Simulation summary

crystal  space group  theory  unit-cell volume [Å³]  number of atoms in the cell
orthorhombic Ag7In5  Imm2  PBEsol  457.5  24